Computed values

orthorhombic Ca<sub>2</sub>Sn(100) grown on tetragonal Ag<sub>2</sub>BaGeS<sub>4</sub>(001); r²SCAN+rVV10 with HSE06 band edges; hole barrier from Ca<sub>2</sub>Sn into Ag<sub>2</sub>BaGeS<sub>4</sub> 2.01 eV; electron barrier from Ag<sub>2</sub>BaGeS<sub>4</sub> into Ca<sub>2</sub>Sn 0.767 eV
F-43m TiNiSn(110) on P-4m2 AlGaAs2(100) [zincblende (110)]; r²SCAN+rVV10 with HSE06 band edges; hole barrier from TiNiSn into AlGaAs<sub>2</sub> 0.843 eV; electron barrier from AlGaAs<sub>2</sub> into TiNiSn -0.312 eV